Computed values

At the r2SCAN+rVV10 level, the LaPd₃(100)/AuI(001) interface (remark: this method failed a lab check: work of separation) shows an ideal work of separation of 1.02 J/m^2. At the r2SCAN+rVV10 level, the Ag₃Sn(001)/RbHoSe₂(101̄4) interface (remark: this method failed a lab check: work of separation) shows an ideal work of separation of 0.65 J/m^2. At the r2SCAN+rVV10 level, a film of Al(001) on Si-terminated La₂SiO₅(010) (remark: this method failed its lab check) shows an ideal work of separation of 0.86 J/m^2, an adhesion work (no more than twice the surface energy of the metal) of 0.86 J/m^2 and an angle of contact of 106 degrees. At the r2SCAN+rVV10 level, the CoSn₂(100)/AlN(0001)B interface, fit 2 (remark: this method failed a lab check: work of separation) shows an ideal work of separation of 1.90 J/m^2.